[r²SCAN+U with independent particles and HSE06's gap] K6Mn7O18Sb3 (P-1, triclinic), gap: HSE06, wavelength: 589, thickness: 500: absorption coefficient at 589 nm = 0.05 per μm, theoretical maximum solar cell efficiency for a film 500 nm thick = 5.6 %, independent-particle electronic dielectric constant = 3.35